First-principles data

| Crystal | Symmetry | Functional | Remark | Result |
|---|---|---|---|---|
| monoclinic KLaSiSe4 | P21, #4 | r2SCAN meta-GGA | - | cell volume (14 atoms) 417.3 Å³ |
| calcium magnesium orthosilicate olivine | - | HSE06 hybrid DFT | - | cell volume 341.3 Å³; number of atoms in the cell 28; volume per atom 12.19 Å³ |
| tetragonal Ti4CrN4 | I4/m, #87 | HSE06 hybrid DFT | doubtful | cell volume 184.5 Å³; number of formula units Z 2 |
| InGa2AlP4 | I-42m | r2SCAN+SOC | - | cell volume 345.3 Å³; number of formula units Z 2 |
| tetragonal La2Y2In2O | I4/mmm, #139 | HSE06 hybrid DFT | - | cell volume 384.6 Å³; number of atoms in the cell 14 |
| hexagonal Mn3Pt | P63/mmc, #194 | r2SCAN meta-GGA | - | cell volume (Z = 2) 116.4 Å³ |
| Hf4TiW | Amm2 | r2SCAN-L | - | cell volume (Z = 2) 245.3 Å³; volume per atom 20.44 Å³ |
| orthorhombic Rb2K3AgO2Te | Pmm2, #25 | HSE06 hybrid DFT | - | cell volume 288.5 Å³; number of formula units Z 1 |
| HfVO4 | Pc | DFT (PBE) | - | cell volume 129.0 Å³; number of atoms in the cell 12 |
| monoclinic BaSnO2 | P21/c, #14 | r2SCANh | - | cell volume 315.2 Å³; number of formula units Z 4 |
| Hf5CN4 | C2/m | SevenNet-l3i5 (machine-learned potential) | - | cell volume 237.4 Å³; number of atoms in the cell 20 |
| Cu4InGa3O8 | P-3m1 | DFT (PBEsol) | - | cell volume 184.9 Å³; number of atoms in the cell 16; volume per atom 11.56 Å³ |
| CuZnIn2 | P63/mmc | PET-OMAD-S (machine-learned potential) | - | cell volume 155.1 Å³; number of formula units Z 2; volume per atom 19.39 Å³ |
| Pt2Ni3 | R-3m | MACE-MPA-0 (machine-learned potential) | - | cell volume (hexagonal axes, 15 atoms) 197.4 Å³ |
| tetragonal ScAuAg | P4/mmm, #123 | optB86b-vdW | - | cell volume (6 atoms) 109.5 Å³ |
| hexagonal La6CoSn2 | P-62m, #189 | r2SCAN meta-GGA | - | cell volume 277.6 Å³; number of atoms in the cell 9 |
| tetragonal Au4Cu | I4/m, #87 | DFT (PBEsol) | - | cell volume (10 atoms) 160.1 Å³; volume per atom 16.01 Å³ |
| tetragonal Hf3Si2 | P4/mbm, #127 | r2SCAN+D3 | - | cell volume 176.8 Å³; number of formula units Z 2 |
| maslovite (PtBiTe) | - | DFT (PBE) | - | cell volume 309.9 Å³; number of formula units Z 4 |
| rhombohedral CdHg2Zn2Se5 | R3m, #160 | SevenNet-0 (machine-learned potential) | - | cell volume (hexagonal axes) 830.7 Å³; number of formula units Z 3 |
| Au8SF6 | R-3 | r2SCAN+D3(BJ)-ATM | - | cell volume (hexagonal axes) 722.5 Å³; number of atoms in the cell 45 |
| rhombohedral pentasilver orthoperiodate | R-3c, #167 | rev-vdW-DF2 | - | cell volume (hexagonal axes) 991.4 Å³; number of atoms in the cell 72; volume per atom 13.77 Å³ |
| monoclinic diboron trioxide | Cc, #9 | r2SCAN meta-GGA | - | cell volume (60 atoms) 439.8 Å³ |
| rhombohedral Pr3Ir7Ga2 | R-3m, #166 | r2SCAN meta-GGA | - | cell volume (hexagonal axes) 653.4 Å³; number of atoms in the cell 36; volume per atom 18.15 Å³ |
| hexagonal AgCuN | P63/mmc, #194 | DFT (PBEsol) | - | cell volume (6 atoms) 74.93 Å³; volume per atom 12.49 Å³ |
| YPt2AlSi | P4/nmm | r2SCAN meta-GGA | - | cell volume (Z = 2) 176.7 Å³ |
| trigonal MgBe5S2Te4 | P3m1, #156 | DFT (PBEsol) | - | cell volume (12 atoms) 250.3 Å³ |
| orthorhombic CoNiSi | Pnma, #62 | r2SCAN+rVV10 | - | cell volume 124.7 Å³; number of formula units Z 4 |
| monoclinic ZrNbSi4 | P2/c, #13 | DFT (PBEsol) | - | cell volume 183.0 Å³; number of formula units Z 2 |
| Cu2InAlSe3S | P1 | r2SCAN meta-GGA | - | cell volume 177.4 Å³; number of atoms in the cell 8 |
| monoclinic ZnCdSn2P2As2 | C2, #5 | HSE06 hybrid DFT | - | cell volume 407.5 Å³; number of formula units Z 2 |
| monoclinic InGaO3 | - | DFT (PBEsol) | - | cell volume 247.5 Å³; number of atoms in the cell 20 |